Mg<sub>4</sub>Sb<sub>2</sub>O<sub>9</sub> (space group P-3c1) | derived from HSE06, and from the study of self-trapping (r2SCAN, with the carrier's self-interaction removed), with any spin-orbit correction | calculated band gap (including any spin-orbit correction) minus the self-trapped hole level depth 2.88 eV
KAmSiSe<sub>4</sub> (space group P2<sub>1</sub>) | r2SCAN+rVV10 (remark: One compound that might be among its lowest competing phases, Am12Si5Se28 (structure by analogy, space group P1, with 45 atoms in its primitive cell), went uncalculated, so the energy above the hull may be too low) | E_above_hull 0.0 meV/atom
ZnOsF<sub>6</sub> (space group R-3), Ta incorporated on the Os sublattice, sublattice concentration 1/4 | r2SCAN | N(E) within ~0.4 eV of E<sub>F</sub> 0.198 states/eV per atom | spin polarization around the Fermi energy -97.57 % | total magnetic moment per cell 5 Bohr magnetons | maximum spin magnetic moment on a single atom 1.015 Bohr magnetons
amorphous Ge31Ga9Se33Te27 | r2SCAN+rVV10 (remark: a learned potential made the glass) | ρ 4.938 g/cm3 | Young's modulus 24.008 GPa | average CN 2.888 | average bond length 2.532 Å | formation energy per atom -0.161 eV/atom
LaAgSb<sub>2</sub> (space group P4/nmm) | r2SCAN+rVV10 | average self-force constant of La 103 N/m | average self-force constant of Ag 54 N/m | average self-force constant of Sb 89 N/m
LaAlOSe<sub>2</sub> (space group C2/m) | PBEsol | formation energy from the elements -2.10 eV/atom
YMnF<sub>6</sub> (space group Fm-3m) | LDA | minimum optical phonon frequency ω<sub>min</sub> at the Γ point (imaginary modes negative) -49.01 cm^-1
RbCdMoF<sub>6</sub> (space group Imma) | r2SCAN+U | electron effective mass along a 0.57 m_e | conduction-band effective mass along c 0.61 m_e | b-axis electron effective mass 0.71 m_e
CsTlGeO<sub>4</sub> (space group P2<sub>1</sub>/m) | r2SCAN | E_above_hull 50 meV/atom | cohesive energy per atom 4.03 eV/atom | mass density 6.14 g/cm3 | ΔH<sub>f</sub> (incl. SOC) -1.446 eV/atom
RuCu<sub>3</sub>O<sub>6</sub> (space group R-3) | r2SCAN+rVV10 | N(E) within ~0.4 eV of E<sub>F</sub> 0.378 states/eV per atom | spin polarization around the Fermi energy -23.11 % | maximum spin magnetic moment on a single atom 1.328 Bohr magnetons
Ba<sub>3</sub>ZnSb<sub>2</sub>O<sub>9</sub> (space group P6<sub>3</sub>/mmc) | r2SCAN, corrected for spin-orbit coupling | formation energy from the elements -2.32 eV/atom
SrCa<sub>2</sub>YAu<sub>4</sub> (space group R-3m) | r2SCAN | ρλ product along the least favorable axis 15.8 ×10⁻¹⁶ Ω m²